Computed values

We ran MACE-MPA-0 (machine-learned potential) on tetragonal PbTe<sub>2</sub> [I4/mcm, #140] and found that its lowest zone-center optical phonon frequency (negative if imaginary) is -31.39 cm-1.

When p-type conduction in orthorhombic BaLa<sub>2</sub>MgO<sub>5</sub> [Immm, #71] is calculated with HSE06 with spin–orbit coupling, the Seebeck coefficient S at T = 600 K and doping concentration 1e+18 cm⁻³ is 789 μV K⁻¹, the Seebeck coefficient S at T = 600 K and doping concentration 1e+19 cm⁻³ is 591 μV K⁻¹, the Seebeck coefficient S at T = 600 K and doping concentration 1e+20 cm⁻³ is 393 μV K⁻¹ and the Seebeck coefficient S at T = 600 K and doping concentration 1e+21 cm⁻³ is 200 μV K⁻¹.